At the DFT (r2SCAN) level, Cu6GaGe (space group P-6m2) shows a computed bandgap of 0.00 eV.
According to DFT (r2SCAN), Y3Pd2Al9 (space group Immm) has an average volume per atom of 18.6 Å3/atom.
According to DFT (r2SCAN), BaCaAu2Ga2 (space group P-3m1) has a shear modulus G of 18.9 GPa, a modulus of elasticity of 50.9 GPa, a Poisson's ratio σ of 0.35, a crystallographic density Dx of 7.95 g cm⁻³, a bulk modulus B of 54.4 GPa and a universal anisotropy index (5G_V/GR + KV/KR − 6) of 0.37.
At the DFT (r2SCAN) level, LaSnF7 (space group P21/c) shows an average volume per atom of 16.4 Å3/atom.
At the r²SCAN+rVV10 level, Cs2Se2Br (space group C2/m) shows a computed bandgap of 0.00 eV.
At the DFT (r2SCAN) level, Sr2Be2SnO6 (space group R-3m) shows an absolute value of eQV_zz/h at the beryllium nucleus of 1.68 MHz, a highest-frequency Be NQR line of 0.842 MHz, a tin electric field gradient (Vzz) of -3.18 ×10²¹ V/m², an asymmetry parameter of the electric field gradient at Sn of 0.00, an oxygen electric field gradient (Vzz) of 5.22 ×10²¹ V/m² and an asymmetry parameter of the electric field gradient at O of 0.56.
According to DFT (r2SCAN), LaNi9Si4 (space group I4/mcm) has a L* of 76, an a* of -1, a b* of 5 and a chroma in the CIE L*a*b* colour space of 5.
At the DFT (r2SCAN) level, Zr2RhPd (space group Pmc21) shows a rhodium electric field gradient (Vzz) of 4.13 ×10²¹ V/m², an asymmetry parameter of the electric field gradient at Rh of 0.17, a palladium electric field gradient (Vzz) of 6.86 ×10²¹ V/m², an asymmetry parameter of the electric field gradient at Pd of 0.13, an absolute value of eQV_zz/h at the palladium nucleus of 109 MHz and a highest-frequency Pd NQR line of 32.7 MHz.